Computed values

According to AFQMC on cohesion (with the RPA's size correction), BeAlAsTe (space group Pmn2_1) has an auxiliary-field QMC cohesive energy E_coh of 3.69 eV/atom and a correlation share of E_coh of 38 %. According to AFQMC on cohesion (with the RPA's size correction), Cu2GaAlS4 (space group I-4) has an auxiliary-field QMC cohesive energy E_coh of 4.127 eV/atom and a correlation share of E_coh of 41 %. According to AFQMC on cohesion (with the RPA's size correction), Zn2Si2AsP3 (space group C2) has an auxiliary-field QMC cohesive energy E_coh of 3.58 eV/atom and a correlation share of E_coh of 48 %. In experiments on AgGaSe2 (I-42d), the cohesive energy is 3.651 eV per atom (mass spectrometry). At the AFQMC on cohesion (with the RPA's size correction) level, chalcopyrite AgGaSe2 shows an auxiliary-field QMC cohesive energy E_coh of 3.313 eV/atom and a correlation share of E_coh of 44 %. At the AFQMC on cohesion (with the RPA's size correction) level, In3AlN4 (space group I-42m) shows an auxiliary-field QMC cohesive energy E_coh of 4.30 eV/atom and a correlation share of E_coh of 50.7 %.